First-principles data

crystal  symmetry  functional  result
Al<sub>5</sub>Ag  No. 10  PBEsol  volume of the conventional unit cell 97.66 Å³; number of formula units Z 1
AuLaO<sub>3</sub>  No. 12  HSE06  volume of the conventional unit cell (20 atoms) 305.2 Å³; volume per atom 15.26 Å³